First-principles data

| Compound | Symmetry | Case | Method | Result |
|---|---|---|---|---|
| CuMgVO4 | Cmcm | - | Boltzmann equation in r²SCAN | average phonon linewidth-to-frequency ratio at 300 K from the Boltzmann transport equation with r2SCAN 12.71 % |
| Ra3AlN3 | P6_3/m | temperature: 300 | Boltzmann equation in r²SCAN | average phonon linewidth-to-frequency ratio at 300 K from the Boltzmann transport equation with r2SCAN 3.43 %; r2SCAN BTE coherent share of κ_lat at 300 K 7.28 % |
| LiNbO3-type FeInO3 | R3c | temperature: 300 | Boltzmann equation in r²SCAN | average phonon linewidth-to-frequency ratio at 300 K from the Boltzmann transport equation with r2SCAN 2.11 %; r2SCAN BTE coherent share of κ_lat at 300 K 3.54 % |
| SrAgTeF | P4/nmm | - | Boltzmann equation in r²SCAN | average phonon linewidth-to-frequency ratio at 300 K from the Boltzmann transport equation with r2SCAN 9.57 % |